First-principles data

| Formula | Space group | Functional | Result |
|---|---|---|---|
| Ca$_3$CuNi$_8$ | R$\bar{3}$m, No. 166 | r2SCAN | E$_{hull}$ 3 meV/atom; cohesion energy 4.06 eV atom⁻¹; DOS at the Fermi level 0.67 per eV per atom; bare electronic specific heat coefficient γ 19.0 mJ/(mol K²); D$_{calc}$ 6.30 g/cm3 |
| BaGaGePt$_2$ | I4mm, No. 107 | r2SCAN | E$_{hull}$ 89 meV/atom; cohesion energy 4.83 eV atom⁻¹; DOS at the Fermi level 0.46 per eV per atom; bare electronic specific heat coefficient γ 5.45 mJ/(mol K²); D$_{calc}$ 10.07 g/cm3; DFT+SOC formation energy -0.780 eV atom⁻¹ |
| TaFeRhAl | F-43m | r2SCAN | E$_{hull}$ 71 meV/atom; cohesion energy 5.97 eV atom⁻¹; DOS at the Fermi level 0.32 per eV per atom; bare electronic specific heat coefficient γ 3.04 mJ/(mol K²); D$_{calc}$ 10.81 g/cm3; DFT+SOC formation energy -0.560 eV atom⁻¹ |
| BaEuO$_4$V | C2, No. 5 | r2SCAN+U | E$_{hull}$ 38 meV/atom; DOS at the Fermi level 0.58 per eV per atom; bare electronic specific heat coefficient γ 9.52 mJ/(mol K²); D$_{calc}$ 6.90 g/cm3 |
| MgTiCu4In2 | P4/mmm | r2SCAN | E$_{hull}$ 35 meV/atom; cohesion energy 3.47 eV atom⁻¹; DOS at the Fermi level 0.20 per eV per atom; bare electronic specific heat coefficient γ 3.68 mJ/(mol K²); D$_{calc}$ 7.54 g/cm3 |
| Ca$_3$Ni$_4$Y$_3$ | Amm2, No. 38 | r2SCAN | E$_{hull}$ 128 meV/atom; cohesion energy 3.86 eV atom⁻¹; DOS at the Fermi level 0.71 per eV per atom; bare electronic specific heat coefficient γ 16.6 mJ/(mol K²); D$_{calc}$ 4.51 g/cm3 |
| GaLa$_2$Sn$_2$ | C2/m, No. 12 | r2SCAN | E$_{hull}$ 28 meV/atom; cohesion energy 4.27 eV atom⁻¹; DOS at the Fermi level 0.17 per eV per atom; bare electronic specific heat coefficient γ 2.00 mJ/(mol K²); D$_{calc}$ 6.61 g/cm3; DFT+SOC formation energy -0.829 eV atom⁻¹ |
| MgP$_4$Zr$_3$ | P2/c, No. 13 | r2SCAN | E$_{hull}$ 30 meV/atom; cohesion energy 5.36 eV atom⁻¹; DOS at the Fermi level 0.36 per eV per atom; bare electronic specific heat coefficient γ 6.80 mJ/(mol K²); D$_{calc}$ 4.69 g/cm3 |
| AgBi4S7 | Cm | r2SCAN+rVV10 | E$_{hull}$ 46 meV/atom; cohesion energy 3.26 eV atom⁻¹; DOS at the Fermi level 0.36 per eV per atom; bare electronic specific heat coefficient γ 10.1 mJ/(mol K²); D$_{calc}$ 6.61 g/cm3; DFT+SOC formation energy -0.246 eV atom⁻¹ |
| B$_4$Ir$_3$Rh$_2$Y$_2$ | Fmmm, No. 69 | r2SCAN | E$_{hull}$ 51 meV/atom; cohesion energy 6.73 eV atom⁻¹; DOS at the Fermi level 0.28 per eV per atom; bare electronic specific heat coefficient γ 7.2 mJ/(mol K²); D$_{calc}$ 11.11 g/cm3; DFT+SOC formation energy -0.785 eV atom⁻¹ |
| Am$_2$Cl$_8$Cs$_3$ | P$\bar{1}$, No. 2 | r2SCAN+rVV10 | E$_{hull}$ 35 meV/atom; cohesion energy 3.82 eV atom⁻¹; DOS at the Fermi level 0.57 per eV per atom; bare electronic specific heat coefficient γ 17.4 mJ/(mol K²); D$_{calc}$ 4.27 g/cm3; DFT+SOC formation energy -2.425 eV atom⁻¹ |
| C$_{32}$H$_{16}$CuF$_{12}$N$_8$Sb$_2$ | P$\bar{1}$, No. 2 | r2SCAN+rVV10 | E$_{hull}$ 233 meV/atom; cohesion energy 5.30 eV atom⁻¹; DOS at the Fermi level 0.11 per eV per atom; bare electronic specific heat coefficient γ 18.5 mJ/(mol K²); D$_{calc}$ 2.24 g/cm3; DFT+SOC formation energy -0.467 eV atom⁻¹ |